When cubic Li₂PdSb (F4̄3m) is calculated with r2SCAN, the interband ε2 (3 eV) is 4.4 and the interband ε2 (5 eV) is 7.4. We ran r2SCAN and r2SCAN+rVV10 on orthorhombic TlCdCl₃ (Pnma) and found that its static dielectric constant is 12.5. We ran r2SCAN on Mg2Ni2PtZn5 (P4/mbm) and found that its nearest neighbours (Ni–Zn) is 2.38 Å, its nearest neighbours (Mg–Ni) is 2.53 Å and its nearest neighbours (Pt–Zn) is 2.67 Å. We ran r2SCAN on trigonal Ba₂BO₃Br (P321) and found that its volume is 24.9 Å³/atom. When HfRuI6 (P-31m) (-1.5% biaxial strain in the (0001) plane) is calculated with HSE06+D3, the lowest optical phonon at the zone centre (negative if imaginary) is -32.23 cm⁻¹. We ran HISS on the (11-20) surface of RuRhCoAl (P3m1) (8.2 Å film) and found that its magnetic moment is 1.14 μB/atom. We ran TASK on B20 PtAl (P213) (-0.8% uniaxial strain along [001]) and found that its density of states within about 0.2 eV of the Fermi level is 0.165 states/eV per atom. When cubic Zn₂Si (Fm3̄m) is calculated with PET-OMAD-S (machine-learned potential) (remark: without LO-TO splitting), the highest zone-center phonon is 233 cm-1.